| compound | theory | minimum electron energy for atomic displacement [keV] |
|---|---|---|
| Cd displaced from its lattice site in AlAs | PBEsol Born-Oppenheimer dynamics with relativistic knock-on kinematics | 252 |